Computed values

Crystal & Space group & Theory & Result \\
\hline
CdS$_2$Zn & P$\bar{4}$m2 & PBEsol & conventional cell volume 87.48 Å³; number of formula units Z 1 \\
Sr2La2NiW2O12 & R-3m & PET-OMat-S (machine-learned potential) & conventional cell volume (hexagonal axes) 746.9 Å³; number of formula units Z 3 \\
Ge$_4$Rh$_6$Y & P$\bar{6}$m2 & SevenNet-0 (machine-learned potential) & cell volume 174.2 Å³; number of atoms in the cell 11; volume per atom 15.83 Å³ \\
KNa$_3$P$_{20}$Pd$_{10}$ & P$\bar{1}$ & r²SCAN & conventional cell volume 592.3 Å³; number of formula units Z 1; volume per atom 17.42 Å³ \\
BeF$_6$FeK$_2$ & I4/mmm & r2SCAN+U & unit cell volume 235.6 Å³; number of formula units Z 2 \\
AlGa$_2$InO$_6$ & R3 & MACE-MPA-0 (machine-learned potential) & volume of the conventional unit cell (hexagonal axes) 312.1 Å³; number of formula units Z 3; volume per atom 10.40 Å³ \\
Na4AlGaF10 & C2/m & SevenNet-0+D3(BJ) (machine-learned potential) & cell volume 409.9 Å³; number of formula units Z 2; volume per atom 12.81 Å³ \\
As$_2$Mg$_2$Sr & I4/mmm & HSE06 & cell volume V 243.2 Å³; number of atoms in the cell 10 \\